Calculated properties

- GePtYb [Pnma, #62]: r2SCAN orbital-resolved DOS at E$_{F}$ for Yb 5d (eV⁻¹ per Yb atom) 0.38, orbital-resolved DOS at E$_{F}$ for Yb 4f (eV⁻¹ per Yb atom) 1.56, orbital-resolved DOS at E$_{F}$ for Pt 5d (eV⁻¹ per Pt atom) 0.28, orbital-resolved DOS at E$_{F}$ for Ge 4s (eV⁻¹ per Ge atom) 0.036, orbital-resolved DOS at E$_{F}$ for Ge 4p (eV⁻¹ per Ge atom) 0.51
- D019 Co$_{3}$W, -3% [0001] uniaxial strain: r2SCAN+rVV10 net magnetization 0.27 Bohr magnetons per atom
- Li2FeCr(PO4)2 [P21/m]: r2SCAN+U largest local spin moment inside an integration sphere 3.46 μB
- CuSnW$_{2}$ [P$\bar{3}$m1, #164]: r2SCAN net magnetization 0.00 Bohr magnetons per atom
- Ni$_{3}$Pd$_{5}$Se [Amm2, #38], double counting: fixed, bands: r2scan, kelvin: 600: r2SCAN+DMFT at 600 K with a fixed double counting magnetic-ion character at the poorer band edge in DMFT, set to 0 if gapless or if a wide band determines the gap 0.00 %
- PrNi [Cmcm], (110) surface, ending in Pr over Ni: r2SCAN scalar surface stress ½ Tr f (positive if tensile) 1.6 N/m
- ReAlGe [P4/nmm]: HSE06 computed energy band gap 0.75 eV
- Rh (111) in contact with YF$_{3}$ (010) (β-YF3 structure): r2SCAN+rVV10 (remark: this method failed a lab check: a work of adhesion's change between two substrates) work of separation (WoS) 0.380 J/m^2, work of adhesion (capped at twice the metal surface energy) 0.381 J/m^2, contact angle (CA) 149 deg
- Ruddlesden-Popper Fe$_{2}$O$_{7}$Sr$_{3}$(0 0 1) surface, top layer O, then Sr: r2SCAN work function φ 2.89 eV
- CrO$_{6}$OsRb [P312, #149]: r2SCAN unsigned quadrupole coupling constant (QCC) of Cr 1.58 MHz, highest-frequency Cr NQR line 0.840 MHz, electric field gradient (EFG) V$_{zz}$ at oxygen nuclei 3.83 ×10²¹ V/m², quadrupole asymmetry parameter for oxygen 0.25, unsigned quadrupole coupling constant (QCC) of O 2.37 MHz, highest-frequency O NQR line 0.703 MHz
- CuVZn [I4mm, #107]: r2SCAN elastic stiffness C11 194 GPa, elastic stiffness C12 68.3 GPa, elastic stiffness C13 112 GPa, elastic stiffness C33 185 GPa, elastic stiffness C44 115 GPa, elastic stiffness C66 45.7 GPa
- Cs$_{4}$O$_{17}$Si$_{4}$U$_{3}$ [Cm, #8]: r2SCAN+U theoretical density 5.39 g cm⁻³